Calculated properties

orthorhombic MnO(SO4) (Pnma, no. 62); r2SCAN+U; average volume per atom: 11 A^3/atom